Calculated properties

LaCo in R-3m | PBEsol+DMFT | electronic heat capacity coefficient γ: 7.976 mJ/(mol K²)
WCr2, (001) film, about 13 Å thick, with Mn for the outermost Cr | PBEsol+DMFT | electronic heat capacity coefficient γ: 9.357 mJ/(mol K²)
Cr5Si in P-3m1, on the lattice of Fe5Si | PBEsol+DMFT | electronic heat capacity coefficient γ: 13.140 mJ/(mol K²)
Hf2Ti2AsSb in I4mm | PBEsol+DMFT | electronic heat capacity coefficient γ: 9.414 mJ/(mol K²)
Co₂C in Pnnm | PBEsol+DMFT | electronic heat capacity coefficient γ: 9.216 mJ/(mol K²)
CaFe2B2 in I4/mmm, at 2 GPa | PBEsol+DMFT | electronic heat capacity coefficient γ: 26.310 mJ/(mol K²)
Nb in Cccm, (001) surface, 4.8 Å film | PBEsol+DMFT | electronic heat capacity coefficient γ: 3.549 mJ/(mol K²)
RuSb in Pnma | PBEsol+DMFT | electronic heat capacity coefficient γ: 5.848 mJ/(mol K²)